Computed values

MgCu2Ga (space group P63/mmc)
functional: r2SCAN
ε″ (interband, 0.5 eV): 41
ε″ (interband, 0.75 eV): 16
ε″ (interband, 1 eV): 10
ε″ (interband, 1.25 eV): 8.2
ε″ (interband, 1.5 eV): 12
ε″ (interband, 2 eV): 24

Rh2ZrIn (space group Fm-3m)
functional: r2SCAN
ε″ (interband, 3 eV): 20
ε″ (interband, 5 eV): 11

YRh3Sn2 (space group P6mm)
functional: r2SCAN
ε″ (interband, 0.5 eV): 29
ε″ (interband, 0.75 eV): 24
ε″ (interband, 1 eV): 46
ε″ (interband, 1.25 eV): 30
ε″ (interband, 1.5 eV): 22
ε″ (interband, 2 eV): 13

Pt5Si (space group C2/m)
functional: r2SCAN
ε″ (interband, 3 eV): 13
ε″ (interband, 5 eV): 8.1

Zr2Cu3Ga4 (space group Cmce)
functional: r2SCAN
ε″ (interband, 0.5 eV): 70
ε″ (interband, 0.75 eV): 58
ε″ (interband, 1 eV): 43
ε″ (interband, 1.25 eV): 28
ε″ (interband, 1.5 eV): 24
ε″ (interband, 2 eV): 18

BaMg4Ag (space group Pmma)
functional: r2SCAN
ε″ (interband, 0.5 eV): 76
ε″ (interband, 0.75 eV): 46
ε″ (interband, 1 eV): 31
ε″ (interband, 1.25 eV): 23
ε″ (interband, 1.5 eV): 20
ε″ (interband, 2 eV): 16

ZrNiPdZn (space group F-43m)
functional: r2SCAN
ε″ (interband, 3 eV): 12
ε″ (interband, 5 eV): 7.9

Ca2Mg6Sn3 (space group P-62m)
functional: r2SCAN
ε″ (interband, 3 eV): 17
ε″ (interband, 5 eV): 3.9

NaHg6In (space group Cmmm)
functional: r2SCAN
ε″ (interband, 0.5 eV): 114
ε″ (interband, 0.75 eV): 40
ε″ (interband, 1 eV): 25
ε″ (interband, 1.25 eV): 23
ε″ (interband, 1.5 eV): 20
ε″ (interband, 2 eV): 20

Sr2Ni2In3 (space group C2/m)
functional: r2SCAN
ε″ (interband, 0.5 eV): 53
ε″ (interband, 0.75 eV): 40
ε″ (interband, 1 eV): 26
ε″ (interband, 1.25 eV): 21
ε″ (interband, 1.5 eV): 19
ε″ (interband, 2 eV): 15

MoFe4Ni (space group F-43m)
functional: r2SCAN
ε″ (interband, 3 eV): 23
ε″ (interband, 5 eV): 8.7

CoPt2 (space group Immm)
functional: r2SCAN
ε″ (interband, 3 eV): 14
ε″ (interband, 5 eV): 5.6